DFT results

[PET-OMat-S (machine-learned potential)] trigonal HfZrVN3 (space group P3m1, No. 156): unit cell volume (Z = 1) = 65.79 Å³
[DFT-PBE] rhombohedral In3GaO6 (space group R3, No. 146): unit cell volume (hexagonal axes) = 372.3 Å³, number of formula units Z = 3
[MACE-MPA-0 (machine-learned potential)] orthorhombic ZrSnGeSiO8 (space group Imm2, No. 44): unit cell volume = 262.5 Å³, number of formula units Z = 2
[LAK] rhombohedral dithallium oxide (space group R-3m, No. 166): unit cell volume (hexagonal axes, 18 atoms) = 477.4 Å³